Calculated properties

Task: estimate the DFT-r2SCAN result for ThAu2Si2 (I4/mmm).
Answer: modulus of rigidity (G) 51.4 GPa and Young's modulus 137 GPa

Task: estimate the PET-OMat-S (machine-learned potential) result for B$_2$NP (No. 156).
Answer: frequency of the lowest Γ-point optical mode (negative values denote imaginary frequencies) 269.0 cm-1

Q: What does DFT-PBEsol give for Na$_2$In$_2$Se$_3$S (No. 8)?
A: The average distance d$_{avg}$ from S to the 6 nearest atoms is 2.799 Å and the average distance d$_{avg}$ from Se to the 6 nearest atoms is 2.871 Å.

Task: estimate the DFT (LDA) result for Al$_3$P$_2$N (No. 44) (remark: doubtful: the gap is so narrow that the bands may be inverted).
Answer: directionally averaged hole effective mass (harmonic mean) 0.494 m₀

Task: estimate the the Bethe-Salpeter equation (on r2SCAN's bands) result for K$_2$Ti$_3$O$_7$ (No. 11) (gap: G0W0).
Answer: E$_b$^BSE (lowest singlet exciton) 1.186 eV, energy of the first bright exciton relative to the lowest singlet exciton 308 meV, energy spacing from the lowest singlet exciton (S$_1$) to the first nondark one 142 meV, total oscillator strength per unit volume of the lowest-energy bright exciton 0.53 per nm³ and oscillator strength of the first bright exciton along its strongest polarization direction 1.6 per nm³

Q: What does DFT-r2SCAN give for Y5PdTe4 (Cmcm)?
A: The volume per atom is 28.0 Å^3/atom.

Measurements on LiTaO3 (R3c) find a smallest direct gap of 4.9 eV (298 K).
Task: estimate the DFT-HSE06 result for LiTaO3 (Pnma).
Answer: computed E$_g$ (direct) 4.27 eV

In the lab, Mg(OH)2 (brucite, P-3m1) shows a formation enthalpy of -924.66 kJ/mol (298.15 K).
Q: What does r2SCAN+D3 give for Mg(OH)$_2$ (magnesium hydroxide) (No. 92)?
A: The ΔE$_f$ is -1.87 eV/atom.